DFT results

- cubic perovskite SrRhO₃, double counting: following, kelvin: 600: PBEsol+DMFT at 600 K magnetic-ion contribution to the states at the poorer edge of the DMFT gap (0 if there is no gap or a wide band sets it) 0.0 %, electronic heat capacity coefficient by DMFT 18.5 mJ/(mol K²)